Simulation summary

K4Cu3O5B in P21/m, temperature: 300
functional: Boltzmann equation in the hybrid HSE06
average phonon linewidth as a percentage of frequency at room temperature from a BTE calculation at the HSE06 level: 9.19 %